DFT results

compound  space group  theory  net moment [μB/formula unit]
BeAl$_2$SiN$_4$  Pc  HSE  0.00